{"compound": "tetragonal CuPtMg₂", "space_group": "P4/mmm, No. 123", "method": "TM", "conventional cell volume [Å³]": 60.39, "number of atoms in the cell": 4}
{"compound": "Hf8C2N3", "space_group": "C2/m", "method": "DFT-PBEsol", "conventional cell volume (26 atoms) [Å³]": 371.3, "volume per atom [Å³]": 14.28}
{"compound": "orthorhombic ZnBa₂S₃", "space_group": "Pnma, No. 62", "method": "DFT-r2SCAN", "conventional cell volume (Z = 4) [Å³]": 645.6}
{"compound": "hexagonal LiSrAs", "space_group": "P6₃/mmc, No. 194", "method": "DFT-HSE06", "conventional cell volume [Å³]": 142.1, "number of atoms in the cell": 6}